Compound & Symmetry & System & Functional & Remark & Result \\
\hline
a-Ti22.5Nb6Al4.6O66.9 & - & - & r2SCAN+rVV10 & a learned potential made the glass & density 4.05 g/cm³ \\
ordered SrSe0.25S0.75 & C2/m & S_{i} & r2SCAN+rVV10 with HSE06 band edges & - & zero phonon line (hole capture at charge -2) 2.70 eV; relaxation energy (hole capture at charge -2) 1.05 eV; mean phonon energy (hole capture at charge -2) 17 meV; lower bound on the Huang Rhys factor (hole capture at charge -2) 61.1; classical barrier to nonradiative capture (hole capture at charge -2) 0.64 eV; emission peak if radiative (hole capture at charge -2) 1.65 eV \\
KSr(CO3)2 & C2/c & - & r2SCAN & - & volume 15.0 Å³ per atom \\
wurtzite aluminium nitride & - & Ge_{Al}-Li_{Al} & HSE06 & - & net spin moment (charge 0) 1 μB; net spin moment (charge -1) 0 μB \\
Mg2NbN3 & Ama2 & - & r2SCAN & - & electronic permittivity by r2SCAN 4.30 \\
Ir4ZnAl3 & Pmmm & - & r2SCAN & - & permittivity at 633 nm (ε1) 2.3; permittivity at 633 nm (ε2) 15 \\
ordered Ta0.875Nb0.125 & I4/mmm & - & r2SCAN & - & resistivity times mean free path along worst axis 5.83 ×10⁻¹⁶ Ω m² \\
LiTlF4 & I4_1/a & - & r2SCAN+SOC & - & valence spin splitting 0.00 meV; valence spin splitting coefficient α 0.00 eV Å; conduction spin splitting 0.00 meV; conduction spin splitting coefficient α 0.00 eV Å \\
Cd2Sb2O7 & Fd-3m & at 600 K & r2SCAN & - & lattice thermal conductivity 3.1 W/(m K); isotopically pure lattice thermal conductivity 3.1 W/(m K); lattice thermal conductivity in 100 nm grains 2.5 W/(m K); lattice thermal diffusivity 1.0 mm²/s; isochoric heat capacity 3.09 MJ/(m³ K); heat capacity weighted anharmonic linewidth percent of frequency 4.1 \\
Cmce CoGe2(110) on P6/mmm Li3N(10-10) & - & - & r2SCAN+rVV10 & - & shortest distance across 1.90 Å; interface dipole 2.65 eV \\
Y2Pt2Bi & P4/mbm & - & r2SCAN & - & absorption of a small sphere in water (400 to 700 nm) 17 μm²/μm³; absorption of a small sphere in water (700 to 1350 nm) 4.0 μm²/μm³ \\
Ca2Pt4Ga3Sn & P-4m2 & - & r2SCAN & - & plasma frequency 3.91 eV; rms Fermi velocity 5.06 ×10⁵ m/s; resistivity times mean free path 17.2 ×10⁻¹⁶ Ω m²; lowest plasma frequency 2.81 eV; highest plasma frequency 4.35 eV; resistivity times mean free path along best axis 13.6 ×10⁻¹⁶ Ω m² \\